DFT results

Q: What does r2SCAN give for Ti2CuSi2 [C2/m]?
A: The total spin moment is 0.00 μB/formula unit.

Q: What does HSE06 give for Ag4BeF4 [I-42m, #121]?
A: The total spin moment is 0.00 μB/formula unit.

Q: What does PBEsol give for rhombohedral chromium(III) selenide?
A: The total spin moment is 6.00 μB/formula unit.

Q: What does LDA+U give for CoIrAl2O8 [Immm, #71] (remark: another spin order may be lower)?
A: The total spin moment is 0.86 μB/formula unit.

Task: estimate the r2SCAN result for Rb8Zn4Ge4O15(O2) [P21, #4].
Answer: total spin moment 0.00 μB/formula unit

Task: estimate the RPBE result for ZnMn2Te3 [P-3m1, #164].
Answer: total spin moment 0.01 μB/formula unit

Task: estimate the r2SCAN result for CsSc3ZrS6 [P21/m, #11].
Answer: total spin moment 0.00 μB/formula unit

Q: What does r2SCAN+U give for LiCrF4 [P2/c]?
A: The total spin moment is 3.0 μB/formula unit.

Task: estimate the r2SCAN result for Pb2ThS4 [I-42d, #122].
Answer: total spin moment 0.00 μB/formula unit

Q: What does r2SCAN+rVV10 give for CuAl3 [P4/mmm, #123]?
A: The total spin moment is 0.00 μB/formula unit.

Q: What does PBEsol+SOC give for NaRuO3 [R-3c, #167]?
A: The total spin moment is 0.00 μB/formula unit.

Q: What does LDA give for Heusler TiCo2Sn [Fm-3m, #225] (remark: doubtful: the smearing may have much effect on the result)?
A: The total spin moment is 1.52 μB/formula unit.

Task: estimate the r2SCAN+rVV10 result for SrCuCrAs2 [I-4m2, #119].
Answer: total spin moment 3.0 μB/formula unit

Q: What does HSE06 give for aluminum antimonate [P-421m, #113]?
A: The total spin moment is 0.00 μB/formula unit.

Task: estimate the r2SCAN result for Y3RhP [Cmcm, #63].
Answer: total spin moment 0.73 μB/formula unit

Q: What does HSE06 give for Mn3MoO6 [R3, #146]?
A: The total spin moment is 0.00 μB/formula unit.

Q: What does r2SCAN give for Tl2CuMn2Se6 [C2/m, #12]?
A: The total spin moment is 5.24 μB/formula unit.

Q: What does r2SCAN give for Sr2LaAlO5 [P21/c, #14]?
A: The total spin moment is 0.00 μB/formula unit.

Task: estimate the HSE06 result for U2RhIn8 [P4/mmm, #123] (remark: not the ground state).
Answer: total spin moment 5.82 μB/formula unit

Task: estimate the r2SCAN result for V2Co3Ga [Cmmm, #65].
Answer: total spin moment 0.00 μB/formula unit

Task: estimate the PBE+U result for Ba5Mn2BiO10 [I4/mmm, #139] (remark: another spin order may be lower).
Answer: total spin moment 7.00 μB/formula unit

Task: estimate the r2SCAN result for V2Al3Zn3 [C222, #21] (remark: another spin order may be lower).
Answer: total spin moment 3.02 μB/formula unit

Task: estimate the r2SCAN+rVV10 result for Ca6PtI10 [P-1, #2].
Answer: total spin moment 0.00 μB/formula unit

Task: estimate the rev-vdW-DF2 result for rhombohedral bismuth telluride.
Answer: total spin moment 0.00 μB/formula unit